Computed values

V4Cu5O12 (C2/c) was studied in DFT (LDA) (remark: another spin order may be lower), where its magnetic moment per formula unit equals 0.99 μB.
LaAlBr$_{6}$ (P4$_{1}$22) was studied in DFT (r2SCAN), where its magnetic moment per formula unit equals 0.00 μB.
Within DFT (r2SCAN), LaSbS$_{3}$ (Pnma) is found to have a magnetic moment per formula unit of 0.00 μB.
Within MS1, Pt$_{2}$NiIn (P4/mmm) is found to have a magnetic moment per formula unit of 0.89 μB.
LiZnIn$_{3}$Bi$_{4}$ (R3m) was studied in r2SCAN+rVV10, where its magnetic moment per formula unit equals 0.00 μB.
HoTaC$_{2}$ (R$\bar{3}$m) was studied in DFT (r2SCAN) (remark: 4f moments left out), where its magnetic moment per formula unit equals 0.00 μB.
ThHf$_{2}$O$_{6}$ (Pnma) was studied in hybrid DFT (HSE06), where its magnetic moment per formula unit equals 0.00 μB.
Sr3IrCr2O9 (C2/c) was studied in DFT (r2SCAN), where its magnetic moment per formula unit equals 0.01 μB.
Within DFT (r2SCAN), Ti6Ga2P (P-62m) is found to have a magnetic moment per formula unit of 0.00 μB.
Fe$_{3}$O$_{2}$Br$_{5}$ (Imm2) was studied in r2SCAN+U+rVV10, where its magnetic moment per formula unit equals 0.00 μB.
Within DFT (PBE), Fe$_{2}$ZrSn (Fm$\bar{3}$m) is found to have a magnetic moment per formula unit of 0.00 μB.
HfMn$_{4}$Ni$_{15}$ (P4/mmm) was studied in DFT (r2SCAN), where its magnetic moment per formula unit equals 22.18 μB.
CaCoCu₂ (R3m) was studied in hybrid DFT (HSE06) (remark: another spin order may be lower), where its magnetic moment per formula unit equals 1.85 μB.
FeRh$_{2}$Pt (I$\bar{4}$m2) was studied in vdW-DF2, where its magnetic moment per formula unit equals 3.37 μB.
VMnIrRh (Pmmm) was studied in optB88-vdW (remark: doubtful), where its magnetic moment per formula unit equals 1.59 μB.
HfFe$_{4}$Au (F$\bar{4}$3m) was studied in r2SCAN+rVV10, where its magnetic moment per formula unit equals 9.23 μB.
Within r2SCAN+rVV10, KLaBe$_{3}$O$_{5}$ (P321) is found to have a magnetic moment per formula unit of 0.00 μB.
ScCu2P2 (I4/mmm) was studied in DFT (r2SCAN), where its magnetic moment per formula unit equals 0.00 μB.
Pu$_{6}$TaO$_{12}$ (R$\bar{3}$) was studied in DFT (r2SCAN) (remark: the magnetic order is undecided), where its magnetic moment per formula unit equals 29.00 μB.
NaLaSe$_{2}$ (R$\bar{3}$m) was studied in r2SCAN+rVV10, where its magnetic moment per formula unit equals 0.00 μB.
Cr$_{3}$BO$_{6}$ (Pnma) was studied in r2SCAN+U, where its magnetic moment per formula unit equals 0.00 μB.
MnFe$_{8}$Pd$_{2}$Ni (Pmm2) was studied in BEEF-vdW (remark: doubtful; another spin order may be lower), where its magnetic moment per formula unit equals 16.68 μB.
TlGdZnSe$_{3}$ (Cmcm) was studied in r2SCAN+rVV10, where its magnetic moment per formula unit equals 0.00 μB.
Within DFT (r2SCAN), RuPd$_{8}$ (I4/mmm) is found to have a magnetic moment per formula unit of 5.90 μB.
Within DFT (PBEsol), Sc$_{6}$SiN$_{4}$ (I4/mmm) is found to have a magnetic moment per formula unit of 0.00 μB.
Within DFT (r2SCAN), BaAg$_{2}$Au$_{2}$Sb$_{2}$ (R$\bar{3}$m) is found to have a magnetic moment per formula unit of 0.00 μB.
LaFe2As2 (I4/mmm) was studied in DFT (r2SCAN), where its magnetic moment per formula unit equals 0.00 μB.
Within HSE06+D3, In$_{2}$GeS (I$\bar{4}$2d) is found to have a magnetic moment per formula unit of 0.00 μB.
FeNbV$_{2}$O$_{8}$ (Immm) was studied in r2SCAN+U, where its magnetic moment per formula unit equals 0.00 μB.
Within DFT (r2SCAN), barium tetragermanate (P$\bar{6}$c2) is found to have a magnetic moment per formula unit of 0.00 μB.
NaCl-type cerium monosulfide was studied in DFT (r2SCAN), where its magnetic moment per formula unit equals 0.00 μB.
Within r2SCAN+U, 2H-YCuO$_{2}$ is found to have a magnetic moment per formula unit of 0.00 μB.